Calculated properties

C12H18N8O2 [P-1]
functional: r2SCAN+rVV10
energy above the hull (EAH): 170 meV/atom
cohesive energy of the solid: 4.65 eV atom⁻¹
crystallographic density D_x: 1.42 g/cm³